Crystal & Space group & Functional & Remark & Result \\
\hline
SnGa$_{4}$O$_{8}$ & C2/m, #12 & G0W0 with the Bethe-Salpeter equation (from r²SCAN) & - & calculated optical gap by G0W0 and the Bethe-Salpeter equation 4.50 eV; energy of the lowest direct exciton by G0W0 and the Bethe-Salpeter equation 4.54 eV; calculated binding energy of the exciton that the optical gap counts 0.30 eV \\
BaBeBF$_{7}$ & P2$_{1}$, #4 & G0W0 with the Bethe-Salpeter equation (from r²SCAN) & - & calculated optical gap by G0W0 and the Bethe-Salpeter equation 10.81 eV; energy of the lowest direct exciton by G0W0 and the Bethe-Salpeter equation 10.83 eV; calculated binding energy of the exciton that the optical gap counts 1.94 eV \\
scheelite-type calcium selenate & - & G0W0 with the Bethe-Salpeter equation (from r²SCAN) & - & calculated optical gap by G0W0 and the Bethe-Salpeter equation 5.75 eV; energy of the lowest direct exciton by G0W0 and the Bethe-Salpeter equation 5.78 eV; calculated binding energy of the exciton that the optical gap counts 1.25 eV \\
WSrN$_{3}$ & P1, #1 & G0W0 with the Bethe-Salpeter equation (from r²SCAN) & estimated for the indirect exciton, with the direct one at 1.96 eV & calculated optical gap by G0W0 and the Bethe-Salpeter equation 1.73 eV \\
CaLi$_{2}$Si$_{4}$S$_{4}$ & P$\bar{3}$m1, #164 & G0W0 with the Wannier-Mott model (from r²SCAN) & with the binding by the Wannier-Mott model & calculated optical gap by G0W0 and the Bethe-Salpeter equation 1.94 eV; energy of the lowest direct exciton by G0W0 and the Bethe-Salpeter equation 1.94 eV \\
Ba2ZnSi2O7 & C2/c & G0W0 with the Bethe-Salpeter equation (from r²SCAN) & estimated for the indirect exciton, with the direct one at 6.46 eV & calculated optical gap by G0W0 and the Bethe-Salpeter equation 6.30 eV \\